Calculated properties

## (CO2)(SO2F2) (space group P-421m, no. 113)
r2SCAN+rVV10 results
total spin moment per formula unit: 0.00 μB

## V3SiO8 (space group I222, no. 23)
DFT-r2SCAN results
remark: another spin order may be lower
net magnetic moment: 3.0 μB/formula unit

## LiMg2OsH5 (space group P4/nmm, no. 129)
DFT-r2SCAN results
net magnetic moment per formula unit: 0.00 μB

## orthorhombic perovskite NdCuO3
DFT-r2SCAN results
remark: 4f moments left out
total spin moment: 0.00 μB per formula unit

## NbRu2Fe (space group P4/mmm, no. 123)
DFT-PBEsol results
remark: other calculations of this phase find no net moment
magnetic moment per formula unit: 4.10 μB

## Ca3MnC4 (space group C2/m, no. 12)
DFT-PBEsol results
remark: another spin order may be lower
net moment: 1.88 μB/formula unit

## PbHgIn2Se4 (space group I422)
HSEsol results
net magnetic moment: 0.00 μB per formula unit

## CuFeBr2Cl2 (space group P1)
r2SCAN+U+rVV10 results
magnetic moment: 0.00 μB per formula unit

## CsAg4Mn3Cl12 (space group R32)
r2SCAN+U+rVV10 results
total spin moment per formula unit: 14.0 μB

## GaFeO3 (space group R-3, no. 148)
revTPSS results
total spin moment: 0.00 μB/formula unit

## Co2Au10In3Sn (space group Cm, no. 8)
DFT-HSE06 results
remark: another spin order may be lower
magnetic moment: 3.92 μB per formula unit

## TaNbOs (space group Amm2, no. 38)
DFT-r2SCAN results
magnetic moment: 0.00 μB/formula unit

## Ca6NiGaSn (space group Immm)
DFT-r2SCAN results
net magnetic moment: 0.00 μB per formula unit

## K2MnCl4 (space group P21/m, no. 11)
r2SCAN+U+rVV10 results
remark: the magnetic order is undecided
magnetic moment per formula unit: 0.00 μB

## VW2Fe4Ga (space group Pmmm)
DFT-PBEsol results
remark: another spin order may be lower
magnetic moment: 3.33 μB/formula unit

## Ta12InGa3SnC8 (space group P3m1, no. 156)
DFT-r2SCAN results
total spin moment: 0.00 μB per formula unit